{"formula": "trigonal CaMoAsO6", "sg": "P312", "xc": "PBEsol+DMFT", "electronic specific-heat coefficient γ [mJ/(mol K²)]": 25.938}
{"formula": "L21 NbCo2Al", "xc": "PBEsol+DMFT", "electronic specific-heat coefficient γ [mJ/(mol K²)]": 27.020}
{"formula": "Pd3Ni", "case": "slab model of the (0001) surface, thickness ≈ 9 Å, Pt substituted for the outermost Pd", "xc": "PBEsol+DMFT", "electronic specific-heat coefficient γ [mJ/(mol K²)]": 46.64}
{"formula": "orthorhombic Y2Fe3RuGe4", "sg": "C222", "xc": "PBEsol+DMFT", "electronic specific-heat coefficient γ [mJ/(mol K²)]": 36.02}
{"formula": "orthorhombic Zr4RhCu", "sg": "Cmmm", "xc": "PBEsol+DMFT", "electronic specific-heat coefficient γ [mJ/(mol K²)]": 7.284}
{"formula": "tetragonal HfCrN (100)", "sg": "P4/nmm", "case": "9.3 Å thick", "xc": "PBEsol+DMFT", "electronic specific-heat coefficient γ [mJ/(mol K²)]": 12.198}
{"formula": "monoclinic CoNi5", "sg": "C2/m", "xc": "PBEsol+DMFT", "electronic specific-heat coefficient γ [mJ/(mol K²)]": 139.80}
{"formula": "Sc3CoPt2", "sg": "P4/mmm", "xc": "PBEsol+DMFT", "electronic specific-heat coefficient γ [mJ/(mol K²)]": 14.976}
{"formula": "trigonal HfVSe3Te", "sg": "P3m1", "case": "with the lattice vectors of HfSnSe3Te", "xc": "PBEsol+DMFT", "electronic specific-heat coefficient γ [mJ/(mol K²)]": 94.32}
{"formula": "rhombohedral Y2VRh3", "sg": "R-3m", "xc": "PBEsol+DMFT", "electronic specific-heat coefficient γ [mJ/(mol K²)]": 10.506}
{"formula": "tetragonal CoPt4 (110)", "sg": "I4/m", "case": "12.9 Å thick", "xc": "PBEsol+DMFT", "electronic specific-heat coefficient γ [mJ/(mol K²)]": 72.20}
{"formula": "tetragonal ordered Nb3Mo0.25W0.75", "sg": "I4/mmm", "case": "under biaxial strain of -0.5% in the (001) plane", "xc": "PBEsol+DMFT", "electronic specific-heat coefficient γ [mJ/(mol K²)]": 11.048}
{"formula": "tetragonal TiAgAl2 (110)", "sg": "P4mm", "case": "4.2 Å thick", "xc": "PBEsol+DMFT", "electronic specific-heat coefficient γ [mJ/(mol K²)]": 24.372}
{"formula": "Hf6VZn5", "sg": "Cmmm", "case": "(010) surface, 6.9 Å film", "xc": "PBEsol+DMFT", "electronic specific-heat coefficient γ [mJ/(mol K²)]": 36.25}
{"formula": "hexagonal Zr3Mn3Ge2Si", "sg": "P-62m", "xc": "PBEsol+DMFT", "electronic specific-heat coefficient γ [mJ/(mol K²)]": 124.47}
{"formula": "TiCo3Al5", "sg": "Imm2", "xc": "PBEsol+DMFT", "electronic specific-heat coefficient γ [mJ/(mol K²)]": 13.437}